DFT results

1. GaFeMoC [No. 164]: r2SCAN mean Bader charge (Mo) 0.79 e, mean Bader charge (Fe) 0.62 e, mean Bader charge (Ga) -0.12 e, mean Bader charge (C) -1.30 e
2. AsS [Cmc21]: r²SCAN+rVV10 (remark: doubtful: it includes the strain energy of another functional's geometry) formation energy 0.1 eV per atom; vs lab value: As4S4 (P21/c): formation enthalpy = -138.1 kJ/mol, or -0.1789 eV/atom (298 K)
3. Sn2Ca5 [No. 66]: r2SCAN plasma frequency 0.52 eV, rms Fermi velocity 1.58 ×10⁵ m/s, resistivity times mean free path 332 ×10⁻¹⁶ Ω m², lowest plasma frequency 0.49 eV, highest plasma frequency 0.56 eV, resistivity times mean free path along best axis 284 ×10⁻¹⁶ Ω m²
4. CuAl0.9Sc0.1O2 [No. 194], disordered solid solution: HSE06 theoretical band gap 3.5 eV
5. SbSe2 [P-3m1]: r²SCAN+rVV10 plasma frequency along a 4.12 eV, plasma frequency along b 4.12 eV, plasma frequency along c 2.95 eV, highest plasma frequency of any direction 4.12 eV
6. Pt9Mg2Sc [No. 123]: r2SCAN unscreened plasma energy of free electrons 5.38 eV, least unscreened plasma energy over polarisations 4.63 eV, lowest plasmon 20.93 eV, sunlight absorbed by an opaque piece 35 %, daylight through a 10 nm film 14 %, width of hyperbolic range 0.00 eV
7. 2H-LiTaS2 [P63/mmc]: r2SCAN field gradient Vzz (Li) -0.054 ×10²¹ V/m², field gradient's asymmetry (Li) 0.00, quadrupole coupling size (Li) 0.053 MHz, highest NQR line (Li) 0.026 MHz, field gradient Vzz (Ta) -6.55 ×10²¹ V/m², field gradient's asymmetry (Ta) 0.00
8. ordered Fe3Ga0.5Al0.5 [No. 123]: r2SCAN magnetic moment 1.8 μB per atom
9. SnLa3Na3S8 [No. 166]: HSE06 theoretical band gap 1.8 eV
10. Zn2Ir2Co2TaHf [No. 115]: r2SCAN electrons per atom (filled shells, Ir 5d) 8.1, band centre from the Fermi level (filled shells, Ir 5d) -3.21 eV, electrons per atom (filled shells, Zn 3d) 9.9, band centre from the Fermi level (filled shells, Zn 3d) -7.11 eV
11. Al5MoTi2 [No. 47]: PBEsol lowest optical phonon at the zone centre (negative if imaginary) 154.7 cm⁻¹
12. NiPbH6 [R-3m]: HSE06 theoretical smallest direct gap 3.215 eV